DFT results

Q: What does GGA-PBEsol give for Mg3Pd4Y [P4/mmm]?
A: The cell volume (8 atoms) is 135.8 Å³.

Task: estimate the PBE+D3(BJ) result for S2V [P-3m1].
Answer: conventional cell volume (3 atoms) 47.83 Å³

Task: estimate the PBE+U result for Ba2CrO9P2 [P21/m].
Answer: unit cell volume 406.8 Å³, number of formula units Z 2 and volume per atom 14.53 Å³

Task: estimate the r²SCAN result for O3Sc2 [C2/m].
Answer: unit cell volume (20 atoms) 240.6 Å³ and volume per atom 12.03 Å³

Task: estimate the GGA-PBEsol result for CeFeGe2Mn [I-4m2].
Answer: unit cell volume (10 atoms) 162.8 Å³ and volume per atom 16.29 Å³

Q: What does r²SCAN give for K2NaGaI4 [P2/m]?
A: The cell volume V is 317.9 Å³ and the number of atoms in the cell is 8.

Task: estimate the r2SCAN+U result for LaNiO4 [P-1].
Answer: conventional cell volume (Z = 1) 77.34 Å³

Q: What does vdW-DF3-opt2 give for CuPdY2 [Fm-3m]?
A: The unit-cell volume is 331.5 Å³, the number of atoms in the cell is 16 and the volume per atom is 20.72 Å³.

Q: What does HSE give for Al2As2GaP [P3m1]?
A: The unit-cell volume (Z = 1) is 132.2 Å³.

Q: What does r²SCAN give for MgZnCdSeTe2 [C2]?
A: The unit cell volume (24 atoms) is 720.7 Å³.

Q: What does GGA-PBE give for In3GaO6 [R3]?
A: The cell volume (hexagonal axes) is 372.3 Å³, the number of formula units Z is 3 and the volume per atom is 12.41 Å³.

Q: What does vdW-DF3-opt1 give for AgCs2F3 [Immm]?
A: The unit cell volume is 257.0 Å³ and the number of atoms in the cell is 12.